Computed values

MnCo4Se8 (#216) by r2SCAN => net moment 0.23 μB per atom
Ni2FeMn (#47) by PBEsol (remark: not the ground state) => volume 10.7 Å³ per atom
InMgKAs2 (#12) by r2SCAN+rVV10 shifted to the HSE06 gap => computed onset above band gap 0.07 eV, onset of direct absorption at 10 per μm 2.56 eV, direct absorption at 589 nm 8.8 per μm, efficiency of an ideal solar cell 0.5 μm thick by direct absorption 30.7 %
Mg2B24C (P-4n2), (001) surface, ending in half a plane of B over 10 B, from the bulk band edges by r2SCAN => surface ionization energy 5.97 eV
trigonal holmium(III) hydride, hole carriers by r2SCAN with spin–orbit coupling (remark: The undoped crystal's own electrons and holes change the coefficient by 10 μV/K or more up to 10¹⁹ per cm³ at 300 K, up to 10¹⁹ at 600 K and up to 10²⁰ at 900 K, and the second set's often at heavier doping and lower temperature too. Those values hang on the gap, and on giving electrons and holes the same relaxation time. r2SCAN usually makes a gap too narrow. In the DFT code and without spin-orbit coupling, HSE06 gives these bands a gap of 0.18 eV) => Seebeck coefficient at 300 K (doping 1e+18 per cm³) 16 μV/K, Seebeck coefficient at 300 K (doping 1e+19 per cm³) 61 μV/K, Seebeck coefficient at 300 K (doping 1e+20 per cm³) 47 μV/K
CrTiAs (#189) by r2SCAN => net moment 0.70 μB per atom
In3Ba8 (#221) by r2SCAN => nearest neighbours (Ba–In) 3.63 Å
AgPd5Sc2 (#55) by r2SCAN => permittivity at 633 nm (ε1) 21, permittivity at 633 nm (ε2) 32